DFT results

Crystal & Space group & Functional & Minimum wavelength for anomalous GVD in a waveguide [nm] \\
\hline
Ba5In4Te4S7 & Imm2, No. 44 & MPB, on r2SCAN+rVV10 with the gap of HSE06 & 874 \\
CaPbTi2O6 & Amm2, No. 38 & MPB, on r2SCAN with the gap of HSE06 & 597 \\
stillwellite-type LaSiBO5 & P3_1, No. 144 & MPB, on r2SCAN with the gap of HSE06 & 529 \\